DFT results

| crystal | symmetry | functional | result |
|---|---|---|---|
| MgY$_{2}$Ag | #99 | OFR2 | volume of the unit cell (4 atoms) 99.54 Å³ |
| SrPd3As | P4mm | DFT (r2SCAN) | volume of the unit cell 100.5 Å³; number of formula units Z 1 |
| Ba3SrGe2O6 | P-3m1 | DFT (r2SCAN) | volume of the unit cell 223.6 Å³; number of formula units Z 1; volume per atom 18.63 Å³ |
| ThMn2AlGe | I4mm | DFT (r2SCAN) | unit cell volume 193.1 Å³; number of formula units Z 2 |